Crystal	Symmetry	Functional	Cell volume V (Z = 1) [Å³]	Volume per atom [Å³]
Al35IrN36	P3m1	r²SCAN	755.3	10.49